DFT results

* NiSiP2 (space group P-4m2, No. 115): r²SCAN-L E_form -0.30 eV/atom
* WReSe4 (space group Pmmn): r²SCAN (remark: doubtful: it includes the strain energy of another functional's geometry) E_form -0.38 eV/atom
* ZrMg2O4 (space group P4122, No. 91): r²SCAN E_form -3.24 eV/atom
* Zr3V2NbN6 (space group P3m1): vdW-DF3-opt1 (remark: doubtful: it includes the strain energy of another functional's geometry) E_form -1.59 eV/atom
* In0.108Al0.892P (space group F-43m, No. 216), random substitutional alloy: r²SCAN+rVV10 E_form -0.68 eV/atom
* TaNb4C4 (space group I4/m): r²SCAN E_form -0.66 eV/atom
* ZrGeTe4 (space group Cmc21): r²SCAN E_form -0.60 eV/atom
* Tl2InCrCl6 (space group R-3): r²SCAN+U+rVV10 E_form -1.22 eV/atom
* Ni5BaSb2 (space group Immm, No. 71): r²SCAN E_form -0.14 eV/atom
* Co5Si3 (space group P63/mcm, No. 193): r²SCAN E_form -0.31 eV/atom
* ordered CaOBr0.75Cl0.25 (space group Cm, No. 8): HSE06+D3(BJ) E_form -2.30 eV/atom
* Cs4RbCd3F12 (space group Im-3m): r²SCAN E_form -2.63 eV/atom
* TlFe2SnCl8 (space group P1): r²SCAN+U+rVV10 E_form -1.11 eV/atom
* BaSr2Cu (space group P4mm): OFR2 (remark: doubtful: it includes the strain energy of another functional's geometry) E_form 0.05 eV/atom
* AuK2RbO2 (space group Pnnm, No. 58): r²SCAN E_form -1.15 eV/atom
* Sr2ScRuO6 (space group P4/mmm): GGA-PBEsol E_form -2.48 eV/atom